Computed values

- Sr2MgAs2 (space group Cmc21): r2SCAN+rVV10 isochoric molar heat capacity at 50 K 44.0 J/(mol K), isochoric molar heat capacity at 100 K 86.5 J/(mol K), isochoric molar heat capacity at 200 K 112.5 J/(mol K), isochoric molar heat capacity at 298 K 119.0 J/(mol K), isochoric molar heat capacity at 600 K 123.0 J/(mol K), isochoric molar heat capacity at 1000 K 124.0 J/(mol K)